| crystal | symmetry | theory | result |
|---|---|---|---|
| Sn2Ag2SiGeSe8 | C2 | HSE06 | unit cell volume 837.7 Å³; number of formula units Z 2 |
| Gd2Li2Sb2Se9 | Pbam | r2SCAN+rVV10 | volume of the unit cell (Z = 2) 758.4 Å³ |
| rhombohedral BaTiO3 | R3m | PET-OMat-S (machine-learned potential) | unit cell volume (hexagonal axes, Z = 3) 203.5 Å³; volume per atom 13.57 Å³ |
| NiCoSi2 | P4/mmm | PBE | cell volume 44.01 Å³; number of atoms in the cell 4; volume per atom 11.00 Å³ |
| Y2TeS | R3m | HSE06 | conventional cell volume (hexagonal axes) 296.0 Å³; number of formula units Z 3 |
| TaUNaO6 | Pnma | r2SCANh | unit cell volume (Z = 4) 614.5 Å³ |
| CrAgRb2Cl6 | Fm-3m | r2SCAN+U+rVV10 | unit cell volume 1006 Å³; number of atoms in the cell 40 |
| CdPd2Ti | P4/mmm | r²SCAN | unit cell volume 65.43 Å³; number of formula units Z 1 |